First-principles data

PtSiY (P-6m2) by DFT-r2SCAN -> cell volume V 59.85 Å³, number of formula units Z 1
Nb2SSe (Pmm2) by rev-vdW-DF2 -> unit cell volume 68.12 Å³, number of atoms in the cell 4
Mo2RuCu (P4mm) by DFT-PBEsol -> volume of the unit cell (Z = 1) 55.92 Å³
Ir2PtNiAl2 (P4mm) by DFT-r2SCAN -> volume of the unit cell 79.74 Å³, number of atoms in the cell 6